We ran MVS on Sn6Cu3Ag2Ni (space group P3m1, No. 156) and found that its average DOS within approximately ±0.4 eV of the Fermi level is 0.341 states/eV per atom.
When SnVS3Se (space group P3m1, No. 156) is calculated with rVV10, the average DOS within approximately ±0.4 eV of the Fermi level is 0.532 states/eV per atom, the degree of spin polarisation around E_F is 2.62 % and the largest atomic spin magnetic moment is 1.079 μ_B.
When Cu3Sn (space group Pm-3m) is calculated with vdW-DF-cx, the average DOS within approximately ±0.4 eV of the Fermi level is 0.290 states/eV per atom.
We ran r²SCAN on CoRh7 (space group Fm-3m, No. 225) (remark: not the ground state) and found that its average DOS within approximately ±0.4 eV of the Fermi level is 1.129 states/eV per atom, its degree of spin polarisation around E_F is -6.23 % and its largest atomic spin magnetic moment is 2.329 μ_B.
We ran LAK on CdRuBa2O6 (space group C2/m, No. 12) and found that its average DOS within approximately ±0.4 eV of the Fermi level is 0.360 states/eV per atom, its degree of spin polarisation around E_F is 96.90 % and its largest atomic spin magnetic moment is 1.553 μ_B.
We ran GGA-PBEsol on Fe5PdB2 (space group Immm, No. 71) (FM ordering) and found that its average DOS within approximately ±0.4 eV of the Fermi level is 0.810 states/eV per atom, its degree of spin polarisation around E_F is -30.21 % and its largest atomic spin magnetic moment is 2.307 μ_B.
When ZnMnSc6N2 (space group R32, No. 155) is calculated with HSE, the average DOS within approximately ±0.4 eV of the Fermi level is 0.322 states/eV per atom, the degree of spin polarisation around E_F is -36.06 % and the largest atomic spin magnetic moment is 4.335 μ_B.
When V_{Cs}[0] in BiCs2F6 (space group P-3m1, No. 164) (27 atoms/cell) is calculated with GGA-PBEsol (remark: doubtful: the average over energy may be far from the value at the Fermi level itself, and can even change the other way), the average DOS within approximately ±0.4 eV of the Fermi level is 0.315 states/eV per atom.
We ran HSEsol on Li substituting for Mg in Mg2Pd3Sn3 (space group P63/mcm) (1 in 8) and found that its average DOS within approximately ±0.4 eV of the Fermi level is 0.274 states/eV per atom.
When Y3Mg2Ca (space group P4/mmm, No. 123) is calculated with HSE, the average DOS within approximately ±0.4 eV of the Fermi level is 0.818 states/eV per atom.
When I_{Se} (next to 1 Ca and 3 Mo) in Chevrel phase Mo6CaSe8 (on 1 of 16 sublattice sites) is calculated with BLYP, the average DOS within approximately ±0.4 eV of the Fermi level is 0.381 states/eV per atom.
We ran PBEsol+SOC on Co2LuYC2 (space group Fmmm, No. 69) and found that its average DOS within approximately ±0.4 eV of the Fermi level is 0.679 states/eV per atom, its largest atomic spin magnetic moment is 0.431 μ_B and its maximum absolute local orbital moment is 0.013 μ_B.
When W5Te8 (space group C2/m, No. 12) is calculated with GGA-PBEsol, the average DOS within approximately ±0.4 eV of the Fermi level is 0.558 states/eV per atom.
When GaNiPt4 (space group Cmmm, No. 65) (spins antiparallel between neighbouring (010) planes) is calculated with r²SCAN, the average DOS within approximately ±0.4 eV of the Fermi level is 0.644 states/eV per atom and the largest atomic spin magnetic moment is 0.817 μ_B.
When SnSi5 (space group Cmc21) is calculated with HISS, the average DOS within approximately ±0.4 eV of the Fermi level is 0.009 states/eV per atom.
When Cl_{Se} (site 2 of 8) in V9Se8 (space group P1, No. 1) (on 1 of 16 sublattice sites) is calculated with HSE, the average DOS within approximately ±0.4 eV of the Fermi level is 0.321 states/eV per atom.